Simulation summary

## Heusler Rh2MnSn
r2SCAN results
crystal density: 10.29 g/cm³
decomposition energy (negative if stable): -82 meV/atom
cohesive energy Ec: 4.92 eV per atom
density of states at the Fermi energy: 0.28 per eV per atom

## V6MoCr5 [Cmmm]
r2SCAN results
crystal density: 7.03 g/cm³